Computed values

crystal; space group; case; functional; atomic volume [Å³ per atom]
Rb3TbSc2Se6; No. 12; -; r2SCAN+rVV10; 28.2
SrAt2; No. 164; -; PET-MAD-S 1.6+D3(BJ) (machine-learned potential); 46.5
Zr3Rh4In; No. 51; -; DFT-r2SCAN; 17.4
Cd2Be2S3Se; R3m; -; DFT-r2SCAN; 20.4
K3La2AcS6; No. 12; -; r2SCAN+rVV10; 29.4
CaMg4Ir; No. 51; -; DFT-PBEsol; 22.7
V2ZnSi3; P1; -; DFT-r2SCAN; 12.9
Al2Se5; No. 12; -3% [010] uniaxial strain; HSE06+D3(BJ); 22.9